{"formula": "ZrO2", "sg": "P42/nmc", "xc": "SevenNet-0 (machine-learned potential)", "unit cell volume (Z = 2) [Å³]": 70.51}
{"formula": "SiO2", "sg": "P21/c", "xc": "PBEsol", "unit cell volume (24 atoms) [Å³]": 354.7, "volume per atom [Å³]": 14.78}
{"formula": "hexagonal Ca(OH)Br", "sg": "P6_3mc, No. 186", "xc": "r²SCAN+D3", "unit cell volume (Z = 2) [Å³]": 136.1}
{"formula": "orthorhombic IrCuAl2", "sg": "Cmme, No. 67", "xc": "PET-MAD-S 1.6 (machine-learned potential)", "unit cell volume (Z = 4) [Å³]": 213.5, "volume per atom [Å³]": 13.34}
{"formula": "cubic ScCu4Al", "sg": "F-43m, No. 216", "xc": "r²SCAN+rVV10", "unit cell volume (24 atoms) [Å³]": 324.2}
{"formula": "tetragonal MgAu2Al", "sg": "P4/mmm, No. 123", "xc": "r2SCAN", "unit cell volume [Å³]": 66.35, "number of atoms in the cell": 4}
{"formula": "cubic NaCaAs", "sg": "F-43m, No. 216", "xc": "LDA", "unit cell volume (12 atoms) [Å³]": 313.3}
{"formula": "rhombohedral ZrTa2Nb2N5", "sg": "R3m, No. 160", "xc": "PBE", "unit cell volume (hexagonal axes) [Å³]": 331.0, "number of formula units Z": 3}